First-principles data

With r²SCAN+rVV10, we obtain for Tl2UGeSe4 (P2/m, No. 10) an energy above hull (E_hull) of 27 meV atom⁻¹, a cohesive energy (E_coh) of 4.01 eV atom⁻¹, a density of 7.64 g/cm3 and an E_form (SOC) of -0.774 eV atom⁻¹. Calculations on Zn2InGa3O8 (R-3m, No. 166) with sX-LDA yield a theoretical lowest direct bandgap of 3.769 eV. With DFT (r2SCAN), we obtain for YSc2Ga2N5 (R3m) (on the lattice of YSc2In2N5) a theoretical band-gap energy of 1.39 eV. Calculations on ZrVO4 (C2/m, No. 12) with r²SCAN+U yield a constant-volume specific heat capacity at 298 K of 0.541 kJ/(kg K). With DFT (r2SCAN), we obtain for MgRu2O6 (P42/mnm, No. 136) (600 K) a phononic part of the thermal conductivity of 9.1 W m-1 K-1, an isotopically pure κ_ph of 9.1 W m-1 K-1, a polycrystalline lattice thermal conductivity (100 nm grain size) of 6.3 W m-1 K-1, a lattice thermal diffusivity of 2.5 mm²/s, an isochoric heat capacity per unit volume of 3.57 MJ/(m³ K) and an anharmonic linewidth/frequency (heat-capacity-weighted, %) of 2.5. Calculations on Sr6CdHf(BO3)6 (R-3) with DFT (r2SCAN) yield an ab-plane hole mass of 6.7 m_e and a c-axis hole effective mass of 5.8 m_e. With r²SCAN+D3(BJ)-ATM, we obtain for Hf4N2O5 (I4cm) an effective mass of electrons of 0.81 m_e. Calculations on VOF2 (Pmma, No. 51) with r²SCAN+U+rVV10 yield an E_f of -2.83 eV atom⁻¹. With DFT (r2SCAN), we obtain for ZnPt(CN)4 (P42/mcm, No. 132) a principal component of the electric field gradient at the nitrogen site of -4.43 ×10²¹ V/m², a (V_xx − V_yy)/V_zz at the N site of 0.13, a N quadrupolar coupling constant C_Q (absolute value) of 2.19 MHz and a highest NQR transition frequency for N of 1.71 MHz. Calculations on NbW2Si6 (C222, No. 21) with DFT (r2SCAN) yield a reflectance at 450 nm of 51 %, a reflectance at 550 nm of 53 %, a reflectance at 633 nm of 52 % and a reflectance at 650 nm of 52 %. Calculations on the (10-13) surface plane of CaGeSeO6 (P-6c2, No. 188) with DFT (r2SCAN) yield a surface energy of 0.98 J/m2. With hybrid DFT (HSE06), we obtain for K2PbO2 (P-1, No. 2) an ε_∞ of 3.38, a refractive index of 1.84, a birefringence δ of 0.100, an electronic zero-frequency reflectivity R(0) of 0.087 and an electronic polarisability of 11.9 Å³ per formula unit.